Calculated properties

Calculations on Ho2O2(CN2) (P-3m1) (at 300 K) with r2SCAN yield a lattice thermal conductivity κL of an individual 100 nm crystallite along the a axis of 7.8 W/m-K, an intragrain lattice thermal conductivity along b for a grain size of 100 nm of 7.8 W/m-K and a lattice thermal conductivity κL of an individual 100 nm crystallite along the c axis of 3.9 W/m-K.

With r2SCAN, we obtain for orthorhombic Fe₃Pd₄Au (#51) a magnetic moment of 1.38 μ_B/atom.

With r2SCAN, we obtain for rhombohedral Y₃PdCu(101̄0) (#146) a γ_surf of 1.10 J/m2.

With PBEsol+D3(BJ), we obtain for tetragonal SnCl₂F (#139) a calculated band gap of 0.64 eV.

With HSE06+D3, we obtain for triclinic CuIn₃Se₅ (#1) a calculated lowest direct bandgap of 1.27 eV, a calculated band-gap energy (incl. SOC) of 1.19 eV, a density of 5.75 g/cc and a signed distance to the hull of all other phases (positive above) of 8 meV atom⁻¹. As measured, CuIn3Se5 (ordered vacancy compound) has a band gap of 1.21 eV.

With r2SCAN, we obtain for BaMgIn2 (R-3m) a Bader partial charge averaged over Ba sites of 1.23 e, a Bader partial charge averaged over Mg sites of 1.36 e and a Bader partial charge averaged over In sites of -1.30 e.

With PBEsol, we obtain for monoclinic CaMg₃H₄N₄ (#3) (remark: doubtful: the cell and its end members may not have kept one structure) an E_mix (ref. MgHN and CaHN, both Ama2) of 50.67 meV atom⁻¹.

With r2SCAN with HSE06 band edges, we obtain for H in an interstitial position in monoclinic NaVO₂F₂ (#4) (growth conditions giving the lowest defect formation energy) (remark: further charges may be stable) a formation energy at the VBM for charge state +1 of -2.53 eV.